6H-BaTcO3 by PET-OMat corrected by r²SCAN, by classical dynamics => mean linear thermal expansion coefficient from 300 to 1200 K by molecular dynamics with a DFT-corrected potential 10.6 10⁻⁶/K